sodium lead bromide Na6PbBr8 in #225 / r²SCAN + spin-orbit coupling / VB spin splitting 0.00 meV / linear-in-k valence-band spin-splitting parameter 0.00 eV Å / conduction band spin-splitting energy 0.00 meV / spin-splitting parameter α of the conduction band 0.00 eV Å
WMo3Te2Se2S4 in P3m1 / r²SCAN+rVV10 / centroid of the occupied Te 5p PDOS (EF = 0) -3.60 eV / electron occupation of the 4p subshell per selenium atom 4.2 / centroid of the occupied Se 4p PDOS (EF = 0) -3.92 eV / electron occupation of the 3p subshell per sulfur atom 4.3 / centroid of the occupied S 3p PDOS (EF = 0) -4.71 eV
Ag3Br2F in Cmc21 / r²SCAN / electron DOS mass mde 0.27 m0 / effective density of states for electrons at T = 300 K 3.5e+18 cm^-3 / energy separation to the next conduction band 2.90 eV / effective mass of a hole (m*h) 0.99 m0 / hole DOS effective mass 1.5 m0 / VB effective density of states at 300 K 4.5e+19 cm^-3
indium bismuth telluride In2BiTe in #166 / PBEsol + spin-orbit coupling / relative increase in electrical resistivity with temperature at 300 K 0.34 % per K / volume resistivity at 77 K 6.9 μΩ·cm / ρ_wire (8 nm, 300 K, best of three axes) 47 μΩ·cm / 300 K current-weighted mean free path of conduction electrons 5.5 nm / Drude lifetime τD at T = 300 K 5.1 fs / Wiedemann–Franz estimate of κe at T = 300 K 24 W m-1 K-1
Li-Cu compound Li8Cu in #139 / PET-OMat-S (machine-learned potential) (remark: without LO-TO splitting) / highest Γ-point phonon frequency 369 cm⁻¹
CoAl2Si in Cmcm / r²SCAN / net spin moment 0.00 Bohr magnetons per atom
Pd8GaAl2 in Immm / r²SCAN / g(EF) 0.30 per eV per atom
Na2S5 (disodium pentasulfide) in #62 / r²SCAN / √⟨u²⟩ per Cartesian component for Na at 298 K 0.166 angstrom / √⟨u²⟩ per Cartesian component for S at 298 K 0.150 angstrom
nickel manganese chloride Ni2MnCl6 in #12 / r²SCAN+U+rVV10 / magnitude of e²qQ/h at the Mn site 8.66 MHz / highest nuclear quadrupole resonance frequency of manganese 2.35 MHz
BiTiS2 in P2/c / r²SCAN / mean Bader atomic volume of bismuth 30.6 Å3 / mean Bader atomic volume of titanium 9.2 Å3 / mean Bader atomic volume of sulfur 24.2 Å3
ordered WTaS3.5Se0.5 in #156 / rVV10 / lowest ω_opt(Γ) (< 0 if imaginary) 13.67 cm⁻¹
AgBC4P3N in #160 / PBEsol (remark: doubtful: the cell and its end members may not have kept one structure) / alloy formation enthalpy from the P-43m parent compounds AgBC4N4 and AgBC4P4 -24.48 meV atom⁻¹
cesium gallium titanium sulfide Cs2GaTiS4 in #70 / r²SCAN+rVV10 shifted to the HSE06 gap / a-axis refractive index at 589 nm 2.63 / b-axis refractive index at 589 nm 1.98 / refractive index at 589 nm for light polarized along c 1.99
CoCu4Br6F in #8 / r²SCAN+U / ρλ product along the least favorable axis 104 ×10⁻¹⁶ Ω m² / current spin polarisation P 100 %
ZrSeTe in P63mc / optB88-vdW / average volume per atom 29.5 Å3/atom
La-Al compound La5Al3 in #140 / r²SCAN / net spin moment 0.04 Bohr magnetons per atom
Ag2GeO3 (silver metagermanate) in #36 / r²SCAN / closest Ge–O contact distance 1.73 angstrom / closest Ag–O contact distance 2.28 angstrom
CdPbOF2 in #63 / HSE06 / computed band gap Eg 3.17 eV
aurivilliusite (Hg2OI) / r²SCAN+rVV10 / Bader partial charge averaged over Hg sites 0.69 e / Bader partial charge averaged over O sites -0.96 e / Bader partial charge averaged over I sites -0.41 e
scandium chromium rhodium boride Sc2CrRh5B2 in #127 / r²SCAN / ε2^inter(3 eV) 14 / ε2^inter(5 eV) 11
lanthanum tin selenide La4SnSe3 in #139 / rev-vdW-DF2 / D(E) averaged from about 0.4 eV below to about 0.4 eV above EF 0.415 states/eV per atom
lead magnesium mercury telluride Pb3MgHg2Te6 in #65, under 8 GPa / r²SCAN / D(E) averaged from about 0.4 eV below to about 0.4 eV above EF 0.237 states/eV per atom
holmium mercury oxide Ho2HgO4 in #12 / r²SCAN / highest infrared-active longitudinal optical mode frequency 723 cm⁻¹
Ta-Pd-Sn compound TaPd12Sn3 in #123 / r²SCAN / interband ε2 averaged over 800–2500 nm 43
Mg2Co5SnB2 in P4/mbm / r²SCAN / ρλ product along the least favorable axis 53.9 ×10⁻¹⁶ Ω m² / current spin polarisation P -13 %
NdInVN3 in P4/nmm / r²SCAN (remark: 4f moments left out) / net spin moment 0.00 Bohr magnetons per atom
Zr6FeTe2 in P-62m / r²SCAN / Fermi-level density of states g(EF) in the presence of SOC 0.59 per eV per atom
scandium zirconium nitride ScZr2N2 in #71 / r²SCAN / ρλ product along the least favorable axis 13.5 ×10⁻¹⁶ Ω m²
AgLaBaTeS2 in #63, positive charge carriers (holes) / r²SCAN + spin-orbit coupling / Seebeck coefficient S at T = 900 K and doping concentration 1e+18 cm⁻³ 651 μV/K / Seebeck coefficient S at T = 900 K and doping concentration 1e+19 cm⁻³ 453 μV/K / Seebeck coefficient S at T = 900 K and doping concentration 1e+20 cm⁻³ 256 μV/K / Seebeck coefficient S at T = 900 K and doping concentration 1e+21 cm⁻³ 85 μV/K
Pd-Ga-Bi compound Pd2GaBi in #59 / r²SCAN / electron occupation of the 4d subshell per palladium atom 9.3 / centroid of the occupied Pd 4d PDOS (EF = 0) -3.39 eV / electron occupation of the 4s subshell per gallium atom 1.3 / centroid of the occupied Ga 4s PDOS (EF = 0) -6.77 eV / electron occupation of the 4p subshell per gallium atom 1.9 / centroid of the occupied Ga 4p PDOS (EF = 0) -3.49 eV
ZnSiN2 in P-4m2 / r²SCAN / theoretical density 4.95 g cm⁻³ / energy relative to competing phases 102 meV atom⁻¹ / atomization energy per atom 4.79 eV atom⁻¹
V-Cu-Ir compound V2Cu3Ir3 in #187 / AM05 (remark: doubtful: it includes the strain energy of another functional's geometry) / formation enthalpy -0.21 eV atom⁻¹